Computed values

LDA gives Ga2TeS in P3m1 (P3m1 order with 17% unlike pairs) a ΔE relative to the P-3m1 ordered structure (0% unlike pairs) of 0.537 meV/atom.